{"compound": "Mn2CuIn", "space_group": "F-43m", "method": "r²SCAN", "unit cell volume (16 atoms) [Å³]": 247.8}
{"compound": "Sn3Si5", "space_group": "P-43m", "method": "DFT-LDA", "unit cell volume [Å³]": 193.1, "number of formula units Z": 1}
{"compound": "GaN", "space_group": "Cmc2_1", "method": "r²SCAN", "unit cell volume [Å³]": 91.46, "number of atoms in the cell": 8}
{"compound": "InSiTe3", "space_group": "R-3", "method": "r2SCAN+rVV10", "unit cell volume (hexagonal axes, 30 atoms) [Å³]": 942.9}
{"compound": "K2PtH6", "space_group": "Fm-3m", "method": "GGA-PBEsol", "unit cell volume (Z = 4) [Å³]": 517.9}
{"compound": "CrRe2N2", "space_group": "Pbcm", "method": "r²SCAN", "unit cell volume [Å³]": 210.0, "number of formula units Z": 4, "volume per atom [Å³]": 10.50}
{"compound": "Sr2SeS", "space_group": "R-3m", "method": "r²SCAN", "unit cell volume (hexagonal axes, 12 atoms) [Å³]": 350.3}
{"compound": "TiRh3In2", "space_group": "P4/mmm", "method": "r²SCAN", "unit cell volume (6 atoms) [Å³]": 95.74}
{"compound": "InGa2Te3", "space_group": "C2/m", "method": "r2SCAN+rVV10", "unit cell volume [Å³]": 777.6, "number of atoms in the cell": 24}
{"compound": "Ta3ZnN", "space_group": "Cmcm", "method": "r²SCAN", "unit cell volume (Z = 4) [Å³]": 283.0}
{"compound": "Cd2ZnSe2Te", "space_group": "I-4m2", "method": "DFT-LDA", "unit cell volume [Å³]": 327.9, "number of formula units Z": 2}
{"compound": "K4HF3", "space_group": "P4/mmm", "method": "GGA-PBEsol", "unit cell volume [Å³]": 154.0, "number of formula units Z": 1}
{"compound": "Sc3Sb2S", "space_group": "P-3m1", "method": "GGA-PBEsol", "unit cell volume [Å³]": 130.6, "number of atoms in the cell": 6, "volume per atom [Å³]": 21.76}
{"compound": "NaBaSnBiO6", "space_group": "F-43m", "method": "r²SCAN", "unit cell volume [Å³]": 562.9, "number of atoms in the cell": 40}
{"compound": "WSiGe", "space_group": "Pmmn", "method": "GGA-PBE", "unit cell volume [Å³]": 174.6, "number of formula units Z": 4, "volume per atom [Å³]": 14.55}
{"compound": "V2Au", "space_group": "C2/m", "method": "SevenNet-0 (machine-learned potential)", "unit cell volume [Å³]": 178.4, "number of atoms in the cell": 12}
{"compound": "Ta3Nb2Au2", "space_group": "P-1", "method": "r²SCAN", "unit cell volume [Å³]": 123.5, "number of formula units Z": 1, "volume per atom [Å³]": 17.64}
{"compound": "La18Mn8ZnSb36", "space_group": "C2", "method": "r²SCAN", "unit cell volume (Z = 2) [Å³]": 3718}
{"compound": "Cd11Ga(CN2)12", "space_group": "C2/m", "method": "B3LYP", "unit cell volume [Å³]": 1310, "number of formula units Z": 2, "volume per atom [Å³]": 13.65}
{"compound": "alpha-USi2", "method": "r2SCAN0", "unit cell volume (12 atoms) [Å³]": 230.0}
{"compound": "Ca4Nb2O9", "space_group": "P-3m1", "method": "MACE-MPA-0 (machine-learned potential)", "unit cell volume (15 atoms) [Å³]": 221.4, "volume per atom [Å³]": 14.76}
{"compound": "Sr3Ca2Si2N6", "space_group": "C2/c", "method": "r²SCAN", "unit cell volume (Z = 4) [Å³]": 810.2, "volume per atom [Å³]": 15.58}
{"compound": "KTiIO6", "space_group": "P312", "method": "r2SCAN+rVV10", "unit cell volume [Å³]": 134.2, "number of atoms in the cell": 9, "volume per atom [Å³]": 14.91}
{"compound": "Hf6RuRh", "space_group": "I4/mmm", "method": "r2SCAN+SOC", "unit cell volume (Z = 2) [Å³]": 311.2, "volume per atom [Å³]": 19.45}
{"compound": "Cs2AlF5", "space_group": "P4/mmm", "method": "PBEsol+D3(BJ)", "unit cell volume (8 atoms) [Å³]": 156.6, "volume per atom [Å³]": 19.57}
{"compound": "AuCu4Sn", "space_group": "F-43m", "method": "PET-OMat-S (machine-learned potential)", "unit cell volume (24 atoms) [Å³]": 350.5, "volume per atom [Å³]": 14.61}
{"compound": "Sc6GeS3", "space_group": "P2_1/m", "method": "r²SCAN", "unit cell volume (20 atoms) [Å³]": 396.6, "volume per atom [Å³]": 19.83}
{"compound": "K3Rb3H4Br2", "space_group": "C2", "method": "r²SCAN", "unit cell volume (24 atoms) [Å³]": 730.9, "volume per atom [Å³]": 30.45}
{"compound": "SrI2·H2O", "space_group": "Pnma", "method": "r2SCAN+rVV10", "unit cell volume (24 atoms) [Å³]": 536.4}
{"compound": "RbSr2TaO5", "space_group": "Immm", "method": "r²SCAN", "unit cell volume (Z = 2) [Å³]": 290.8}
{"compound": "InAl15As16S48", "space_group": "Cm", "method": "optB86b-vdW", "unit cell volume [Å³]": 3456, "number of formula units Z": 2, "volume per atom [Å³]": 21.60}
{"compound": "Tl2Se", "space_group": "I422", "method": "r2SCAN+rVV10", "unit cell volume (Z = 10) [Å³]": 907.5}